Simulation summary

* AcFeCoB2 (I-4m2): r2SCAN energy above the convex hull 121 meV per atom, E_coh 5.31 eV per atom, D(E_F) 0.39 per eV per atom, bare linear specific-heat coefficient γ_b 4.55 mJ/(mol K²), calculated density 8.44 g cm⁻³, heat of formation with spin-orbit effects included -0.256 eV per atom
* C15 Laves phase CeRh2: r2SCAN energy above the convex hull 19 meV per atom, E_coh 5.70 eV per atom, D(E_F) 1.24 per eV per atom, bare linear specific-heat coefficient γ_b 8.73 mJ/(mol K²), calculated density 10.64 g cm⁻³; vs experiment: Sommerfeld coefficient 26.01 mJ/(mol K²) (MgCu2 type, low-temperature linear term)